{"compound": "tetragonal Pd3Cu2", "space_group": "I4/mmm", "method": "r²SCAN", "total spin moment per formula unit [μB]": 0.00}